Calculations on CuPt-ordered GaAlAs<sub>2</sub> with HSE06 + SOC yield an intrinsic Seebeck coefficient at 900 K with DOS scattering of -881 μV K⁻¹.

With rVV10, we obtain for GeBiTe<sub>3</sub> (P-31m) a G<sub>H</sub> of 12.93 GPa, a Hill-averaged Young's modulus of 33.35 GPa, an elastic stiffness c11 of 57.00 GPa, an elastic stiffness c12 of 19.47 GPa, an elastic stiffness c13 of 16.40 GPa and an elastic stiffness c33 of 30.68 GPa.

With DFT (r2SCAN), we obtain for KAgP<sub>2</sub>O<sub>6</sub> (P2<sub>1</sub>/c) (300 K) a lattice thermal conductivity κ<sub>L</sub> of 0.79 W/m-K, a lattice thermal conductivity κ<sub>l</sub> in the absence of isotopic disorder of 0.79 W/m-K, a phonon thermal conductivity for a grain size of 100 nm of 0.75 W/m-K, a lattice component of thermal diffusivity of 0.41 mm²/s and a C<sub>V</sub> per unit volume of 1.93 MJ/(m³ K).

With hybrid DFT (HSE06), we obtain for C<sub>9</sub>H<sub>15</sub>N<sub>5</sub>O<sub>3</sub> (P-1) a calculated minimum direct energy gap of 3.04 eV and a calculated electronic band gap E<sub>g</sub> with SOC included of 3.04 eV.

With DFT (r2SCAN), we obtain for Pd5InTe2 (I4/mmm) an atomic volume of 20.9 Å³/atom.

Calculations on YPtCrO<sub>5</sub> (P2<sub>1</sub>2<sub>1</sub>2<sub>1</sub>) with r2SCAN+U yield a formation energy per atom of -2.25 eV per atom.

Calculations on Sc<sub>2</sub>Mn<sub>2</sub>Ni<sub>3</sub>Rh (Fmmm) with optB86b-vdW yield a N(E) within ~0.4 eV of E<sub>F</sub> of 0.610 states/eV per atom, a spin polarization around the Fermi energy of -45.87 % and a maximum spin magnetic moment on a single atom of 3.549 μB.

Calculations on Ra<sub>2</sub>SbCl (R-3m) with r2SCAN+rVV10 yield an energy above the ground-state hull of 39 meV/atom, a cohesive energy (E<sub>coh</sub>) of 3.68 eV per atom, a ρ of 5.99 g/cm3 and a heat of formation with spin-orbit effects included of -1.815 eV per atom.

Calculations on Hf<sub>4</sub>Co<sub>3</sub>Ni (R-3m) with DFT (r2SCAN) yield a 5d orbital population per Hf atom (occupied states) of 3.2, a centre of gravity of the occupied Hf 5d states with respect to the Fermi energy of -2.55 eV, a 3d orbital population per Co atom (occupied states) of 7.8, a centre of gravity of the occupied Co 3d states with respect to the Fermi energy of -2.44 eV, a 3d orbital population per Ni atom (occupied states) of 8.8 and a centre of gravity of the occupied Ni 3d states with respect to the Fermi energy of -2.39 eV.

With SevenNet-0 (machine-learned potential), we obtain for the (001) surface of layered perovskite Sr2RuO4 (I4/mmm) (19.0 Å film) a surface energy per unit area of 0.60 J/m².

With vdW-DF2, we obtain for Pb<sub>5</sub>S<sub>2</sub>I<sub>6</sub> (C2/m) a formation energy per atom of -0.70 eV per atom.

Calculations on ZrTiO4 (Pmc21) with DFT-PBEsol yield a wavenumber of the lowest-lying optical phonon at the Brillouin zone centre (negative if imaginary) of 33.26 cm-1, a directionally averaged lattice thermal conductivity κ<sub>L</sub> at room temperature of 3.128 W/m-K and an isotopically pure lattice thermal conductivity κ<sub>pure</sub> at room temperature, averaged over x, y and z of 3.133 W/m-K.

Calculations on CaMnNiGe2 (I-4m2) with DFT (r2SCAN) yield an electric field gradient (EFG) V<sub>zz</sub> at calcium nuclei of -0.50 ×10²¹ V/m², a η<sub>Q</sub>(Ca) of 0.28, a Ca NQCC (absolute value) of 0.488 MHz, a highest zero-field quadrupole resonance frequency of the Ca nuclei of 0.104 MHz, an electric field gradient (EFG) V<sub>zz</sub> at manganese nuclei of -0.87 ×10²¹ V/m² and a η<sub>Q</sub>(Mn) of 0.69.

Calculations on UAs (Pm-3m) with DFT-PBEsol yield a total magnetic moment per atom of 1.32 μB/atom.

With DFT (r2SCAN), we obtain for TiO(SO<sub>4</sub>) (P2<sub>1</sub>2<sub>1</sub>2<sub>1</sub>) a total magnetic moment per atom of 0.00 μB/atom.

With r2SCAN + SOC, we obtain for CB electrons in C<sub>18</sub>H<sub>6</sub>Mg<sub>3</sub>O<sub>12</sub> (R-3) a S (900 K, doping 1e+18 cm⁻³) of -799 μV K⁻¹, a S (900 K, doping 1e+19 cm⁻³) of -600 μV K⁻¹, a S (900 K, doping 1e+20 cm⁻³) of -402 μV K⁻¹ and a S (900 K, doping 1e+21 cm⁻³) of -200 μV K⁻¹.